{"compound": "WAlSe3S", "space_group": "Amm2", "method": "r2SCAN", "unit cell volume [Å³]": 261.6, "number of atoms in the cell": 12, "volume per atom [Å³]": 21.80}
{"compound": "AuInSe2", "space_group": "P3m1", "method": "PBEsol", "unit cell volume [Å³]": 110.3, "number of atoms in the cell": 4}
{"compound": "FeHf2N4", "space_group": "Cmcm", "method": "r2SCAN", "unit cell volume (Z = 8) [Å³]": 634.5}
{"compound": "K2EuSiSe5", "space_group": "P21/c", "method": "r²SCAN+D4", "unit cell volume (36 atoms) [Å³]": 1013}
{"compound": "LiScS2", "space_group": "P3m1", "method": "r²SCAN+rVV10", "unit cell volume (4 atoms) [Å³]": 77.28, "volume per atom [Å³]": 19.32}
{"compound": "Li4Cl3Br", "space_group": "P4/mmm", "method": "SevenNet-0 (machine-learned potential)", "unit cell volume [Å³]": 145.3, "number of atoms in the cell": 8}
{"compound": "CsCl-type CoSi", "space_group": "Pm-3m", "method": "PBEsol", "unit cell volume (Z = 1) [Å³]": 21.09}
{"compound": "SnGe", "space_group": "F-43m", "method": "PBEsol", "unit cell volume (8 atoms) [Å³]": 228.4}
{"compound": "clinoenstatite-type MgGeO3", "method": "r2SCAN", "unit cell volume (40 atoms) [Å³]": 434.8, "volume per atom [Å³]": 10.87}
{"compound": "Li4Al3", "space_group": "Immm", "method": "PBEsol", "unit cell volume [Å³]": 227.1, "number of formula units Z": 2}
{"compound": "LaPb", "space_group": "Pm-3m", "method": "r²SCAN+rVV10", "unit cell volume (2 atoms) [Å³]": 64.13, "volume per atom [Å³]": 32.07}
{"compound": "LaYMgZn", "space_group": "P4mm", "method": "r2SCAN", "unit cell volume [Å³]": 108.0, "number of atoms in the cell": 4}
{"compound": "In4GaP5", "space_group": "I-4", "method": "PBEsol", "unit cell volume [Å³]": 484.5, "number of atoms in the cell": 20}
{"compound": "HfZrTiRuN4", "space_group": "P2/m", "method": "PBEsol", "unit cell volume [Å³]": 83.96, "number of atoms in the cell": 8}
{"compound": "Ti3PtC", "space_group": "R-3c", "method": "r2SCAN", "unit cell volume (hexagonal axes) [Å³]": 424.8, "number of atoms in the cell": 30}
{"compound": "LuGeS", "space_group": "P4/nmm", "method": "SG4", "unit cell volume (6 atoms) [Å³]": 114.0}
{"compound": "HgMnBr6", "space_group": "C2/m", "method": "SCAN+rVV10", "unit cell volume (Z = 2) [Å³]": 449.0}
{"compound": "TaMoRu3Ir3", "space_group": "P-6m2", "method": "r²SCAN+D3(BJ)", "unit cell volume [Å³]": 113.9, "number of atoms in the cell": 8, "volume per atom [Å³]": 14.24}
{"compound": "Ga4Se4TeS", "space_group": "C2/m", "method": "rev-vdW-DF2", "unit cell volume (20 atoms) [Å³]": 451.5}
{"compound": "Lu2Al", "space_group": "Pnma", "method": "r²SCAN+rVV10", "unit cell volume (12 atoms) [Å³]": 285.5, "volume per atom [Å³]": 23.79}
{"compound": "Nb2InC MAX phase", "space_group": "P63/mmc", "method": "PET-OMat-S (machine-learned potential)", "unit cell volume [Å³]": 128.9, "number of atoms in the cell": 8}
{"compound": "Sc5AlN6", "space_group": "R3", "method": "PBE", "unit cell volume (hexagonal axes) [Å³]": 467.4, "number of atoms in the cell": 36}
{"compound": "WGeAs", "space_group": "C2/m", "method": "r2SCAN", "unit cell volume [Å³]": 202.4, "number of atoms in the cell": 12}
{"compound": "Au4InSnBi2", "space_group": "Imma", "method": "r2SCAN", "unit cell volume [Å³]": 772.8, "number of atoms in the cell": 32}
{"compound": "RbHSO4·H2O", "space_group": "P1", "method": "rev-vdW-DF2", "unit cell volume [Å³]": 126.8, "number of atoms in the cell": 10}
{"compound": "MgNi26Pd2In8Ga3N8", "space_group": "Pm", "method": "r2SCAN", "unit cell volume [Å³]": 567.8, "number of atoms in the cell": 48, "volume per atom [Å³]": 11.83}
{"compound": "TiSn4S10", "space_group": "P-3m1", "method": "rev-vdW-DF2", "unit cell volume [Å³]": 333.7, "number of formula units Z": 1, "volume per atom [Å³]": 22.25}
{"compound": "Pb6CdSnSe8", "space_group": "P2/m", "method": "PBEsol", "unit cell volume (Z = 1) [Å³]": 437.2}
{"compound": "Mn20Al3C6", "space_group": "Fm-3m", "method": "r2SCAN", "unit cell volume (116 atoms) [Å³]": 1244}
{"compound": "PaHTe", "space_group": "P-6m2", "method": "r2SCAN", "unit cell volume (3 atoms) [Å³]": 61.89, "volume per atom [Å³]": 20.63}
{"compound": "B1 LaP", "method": "MS-B86bl", "unit cell volume (8 atoms) [Å³]": 223.2, "volume per atom [Å³]": 27.90}
{"compound": "Al3GaN3P", "space_group": "P1", "method": "PET-MAD-S 1.6 (machine-learned potential)", "unit cell volume [Å³]": 202.2, "number of atoms in the cell": 16}